Formula	Space group	Functional	Result
rhombohedral CaRu(BO3)2	R-3, no. 148	r²SCAN	electron effective mass 6.80 m_e
monoclinic NaTlBaO3	Cc, no. 9	r²SCAN	magnetic moment 0.0 μB/atom
monoclinic Ca2Pt2ZnIn3	Cm, no. 8	r²SCAN	volume 22 Å³/atom
triclinic C12H11Br2HgN9O	P-1, no. 2	r2SCAN+rVV10	energy above hull 267 meV/atom; cohesive energy 4.72 eV/atom; density 2.58 g/cm³; formation energy with spin-orbit coupling -0.052 eV/atom